## LaMg4Pd2 in Cmmm
DFT-r2SCAN results
PDOS(EF) of lanthanum 5d orbitals per eV per atom of La: 0.96
PDOS(EF) of lanthanum 4f orbitals per eV per atom of La: 0.10
PDOS(EF) of palladium 4d orbitals per eV per atom of Pd: 0.14

## CaMgPt2P2 in Pmc21
DFT-r2SCAN results
PDOS(EF) of calcium 3d orbitals per eV per atom of Ca: 0.20
PDOS(EF) of platinum 5d orbitals per eV per atom of Pt: 0.12
PDOS(EF) of phosphorus 3p orbitals per eV per atom of P: 0.17

## PdAg3 in I4/mmm
DFT-r2SCAN results
PDOS(EF) of palladium 4d orbitals per eV per atom of Pd: 0.20
PDOS(EF) of silver 4d orbitals per eV per atom of Ag: 0.044

## GdPtGe in Pnma
DFT-r2SCAN results
PDOS(EF) of gadolinium 5d orbitals per eV per atom of Gd: 0.48
PDOS(EF) of gadolinium 4f orbitals per eV per atom of Gd: 0.040
PDOS(EF) of platinum 5d orbitals per eV per atom of Pt: 0.26
PDOS(EF) of germanium 4s orbitals per eV per atom of Ge: 0.030
PDOS(EF) of germanium 4p orbitals per eV per atom of Ge: 0.41

## LaIr2Ge2 in I4/mmm
DFT-r2SCAN results
PDOS(EF) of lanthanum 5d orbitals per eV per atom of La: 0.45
PDOS(EF) of lanthanum 4f orbitals per eV per atom of La: 0.089
PDOS(EF) of iridium 5d orbitals per eV per atom of Ir: 0.25
PDOS(EF) of germanium 4s orbitals per eV per atom of Ge: 0.027
PDOS(EF) of germanium 4p orbitals per eV per atom of Ge: 0.15

## Hf5O2 in C2/c
DFT-r2SCAN results
PDOS(EF) of hafnium 5d orbitals per eV per atom of Hf: 0.32
PDOS(EF) of oxygen 2p orbitals per eV per atom of O: 0.026

## CaNi3ZnC in P6/mmm
DFT-r2SCAN results
PDOS(EF) of calcium 3d orbitals per eV per atom of Ca: 0.12
PDOS(EF) of nickel 3d orbitals per eV per atom of Ni: 0.29
PDOS(EF) of zinc 3d orbitals per eV per atom of Zn: 0.004
PDOS(EF) of carbon 2p orbitals per eV per atom of C: 0.21

## La2Ni4GeP3 in P4mm
DFT-r2SCAN results
PDOS(EF) of lanthanum 5d orbitals per eV per atom of La: 0.46
PDOS(EF) of lanthanum 4f orbitals per eV per atom of La: 0.092
PDOS(EF) of nickel 3d orbitals per eV per atom of Ni: 0.52
PDOS(EF) of germanium 4s orbitals per eV per atom of Ge: 0.036
PDOS(EF) of germanium 4p orbitals per eV per atom of Ge: 0.33
PDOS(EF) of phosphorus 3p orbitals per eV per atom of P: 0.22